Formula, Space group, System, Functional, Remark, Result
cesium iodide, "Fm-3m, #225", holes in the valence band, HSE06 + spin-orbit coupling, -, Seebeck coefficient at 900 K (doping 1e+18 per cm³) 811 μV/K; Seebeck coefficient at 900 K (doping 1e+19 per cm³) 612 μV/K; Seebeck coefficient at 900 K (doping 1e+20 per cm³) 414 μV/K; Seebeck coefficient at 900 K (doping 1e+21 per cm³) 218 μV/K
CdZn5S5Se, R3, "neutral Cu interstitial, 24-atom cell", r²SCAN, doubtful, net spin moment of the cell 0.333 μB; largest spin moment on one atom 0.052 μB
TlGdSe2, "R-3m, #166", -, r2SCAN+rVV10 shifted to the HSE06 gap, -, refractive index at 589 nm (across c) 3.00; refractive index at 589 nm (along c) 3.08
La3Pd2Ge7, "P2/m, #10", -, r²SCAN, -, interband ε2 (0.5 eV) 69; interband ε2 (0.75 eV) 44; interband ε2 (1 eV) 39; interband ε2 (1.25 eV) 34; interband ε2 (1.5 eV) 31; interband ε2 (2 eV) 23